DFT results

Q: What does DFT-r2SCAN give for orthorhombic Ca₂MnGaS₅ (Cmc2₁) (at a temperature of 600 K)?
A: The grain-interior phonon thermal conductivity parallel to a at 100 nm grain size is 2.2 W m⁻¹ K⁻¹, the lattice thermal conductivity along the b axis within a single 100 nm grain is 0.69 W m⁻¹ K⁻¹ and the intragrain lattice thermal conductivity along c for a grain size of 100 nm is 0.78 W m⁻¹ K⁻¹.

Q: What does DFT-r2SCAN give for orthorhombic ZrAg₃In (Cmcm)?
A: The imaginary part of the interband dielectric function at 3 eV is 13 and the imaginary part of the interband dielectric function at 5 eV is 7.6.

Task: estimate the r2SCAN+rVV10 shifted to the HSE06 gap result for orthorhombic K₆O₂BrCl (Cmmm).
Answer: computed absorption edge offset above Eg 0.06 eV, direct optical absorption onset E_onset at 10 μm⁻¹ 5.26 eV, absorption coefficient at 589 nm from direct transitions 0.00 per μm and theoretical maximum power conversion efficiency of a 0.5 μm thick solar cell from direct absorption 13.8 %

Task: estimate the DFT-r2SCAN result for hexagonal YGaCO (P6₃mc).
Answer: total (electronic + ionic) dielectric constant 18.7

Q: What does r2SCAN+rVV10 give for triclinic C₉H₁₄GdN₃O₁₀ (P1̄)?
A: The valence band edge splitting ΔEv between spin channels is 0.02 eV and the absolute difference between majority- and minority-spin CBM energies is 0.37 eV.

Task: estimate the r2SCAN+U result for cubic SrMn₇O₁₂.
Answer: bare Drude plasma energy 2.81 eV, solar absorptance αs (opaque) 71 %, fraction of daylight transmitted by a 10-nm-thick film 73 % and interband ε2 averaged over 800–2500 nm 6.3

Q: What does r2SCAN+rVV10 give for C2H9Ag2N2S3Sb (Pc)?
A: The mean Bader charge on silver atoms is 0.34 e, the mean Bader charge on antimony atoms is 1.17 e, the mean Bader charge on carbon atoms is 0.34 e, the mean Bader charge on nitrogen atoms is -1.16 e, the mean Bader charge on hydrogen atoms is 0.26 e and the mean Bader charge on sulfur atoms is -0.86 e.

Task: estimate the DFT-HSE06 result for Nb on Hf's site next to a vacancy of Hf in monoclinic HfO2 (P21/c) (remark: the host may rearrange around Nb_Hf–v_Hf(+1); Nb_Hf–v_Hf can rearrange into a lower defect).
Answer: trap level Et − Ev (1+/3-) 1.79 eV and trap depth Ec − Et (1+/3-) 3.90 eV

Q: What does r2SCAN+rVV10 give for tetragonal NaAc₂O₂ (I4/mmm)?
A: The V/N is 31.6 Å3/atom.

Q: What does DFT-r2SCAN give for monoclinic YPt₂B₂ (C2/c) (remark: metallic, and in good metals electrons carry most of the heat)?
A: The Pugh's ductility index (B/G) is 2.95, the longitudinal wave velocity is 4.82 km/s, the S-wave velocity VS is 2.33 km/s, the average sound speed v_avg is 2.62 km/s, the θD is 320 K and the lower limit of lattice thermal conductivity is 0.89 W m⁻¹ K⁻¹.

Q: What does DFT-r2SCAN give for orthorhombic CaPdGa (Pnma)?
A: The shear elastic modulus is 15 GPa and the Young's modulus of elasticity is 42 GPa.

Q: What does DFT-r2SCAN give for ScFe6Ga6 (Immm)?
A: The average Bader volume of Sc is 11.2 Å^3, the average Bader volume of Fe is 12.6 Å^3 and the average Bader volume of Ga is 15.5 Å^3.

Task: estimate the r2SCAN+rVV10 with HSE06 band edges result for Au (111) deposited on Nb₂O₅ (110).
Answer: electron Schottky barrier 1.87 eV

Task: estimate the DFT-r2SCAN result for tetragonal ZrNb₃N₄ (I4/mmm).
Answer: ΔHf -1.31 eV per atom

Q: What does DFT-r2SCAN give for V2CrFe (P4/mmm)?
A: The magnitude of CQ(Cr) is 6.57 MHz, the highest-frequency Cr NQR line is 3.29 MHz, the iron electric field gradient (Vzz) is -2.09 ×10²¹ V/m² and the electric field gradient asymmetry η at the iron nucleus is 0.00.

When GaSb (F-43m) is measured, the formation enthalpy is -44 kJ/mol (zincblende, 298 K).
Q: What does BEEF-vdW, with its ensemble's spread give for zinc-blende GaSb (F-43m)?
A: The ΔHf is -0.18 eV per atom.

Q: What does HISS give for monoclinic GaAl₅P₅As (Cm) (+1% (001) biaxial strain)?
A: The computed minimum direct band gap is 2.893 eV.

Task: estimate the r2SCAN+rVV10 with HSE06 band edges result for S vacancy in Hf2TeS6 (C2/m) (site 4i at 0.49 0 0.74, in the growth that favours it most).
Answer: formation energy with the Fermi level at midgap 1.30 eV

Measurements on In2O3 (Ia-3) find a surface electron affinity of 4.5 eV.
Q: What does DFT-HSE06 give for the (0 0 1) surface of Rh2O3(III)-type diindium trioxide (top layer O, then In and O, from the bulk band edges)?
A: The conduction band minimum below the vacuum level is 4.51 eV.

Q: What does DFT-PBEsol give for orthorhombic CrCu₅ (Cmmm) (in the CrNi₅ lattice)?
A: The average nearest-neighbor distance is 2.440 angstrom and the average distance from the Cu site to its 12 nearest neighbors is 2.454 angstrom.

Q: What does r2SCAN+rVV10 give for trigonal Gd₂GeCl₂ (P3̄m1) (at a temperature of 300 K)?
A: The cutoff frequency for 50% of the phonon heat transport in 100 nm grains is 61 cm-1 and the cutoff frequency for 90% of the phonon heat transport in 100 nm grains is 121 cm-1.

Task: estimate the DFT-HSE06 result for RaSr2F6 (I4/mmm).
Answer: computed minimum direct energy gap 8.24 eV, computed energy gap including spin-orbit interaction 7.77 eV and computed smallest direct gap including spin–orbit coupling (SOC) 8.05 eV

Q: What does AM05 give for monoclinic W₂Ta₃Ni (Cm)?
A: The density of states N(E) averaged over approximately EF ± 0.2 eV is 0.822 states/eV per atom.

Task: estimate the PBEsol+D3(BJ) result for hexagonal RbCdP (P6₃/mmc) (in the KCdP lattice).
Answer: lowest zone-center optical phonon frequency (negative if imaginary) 63.53 cm-1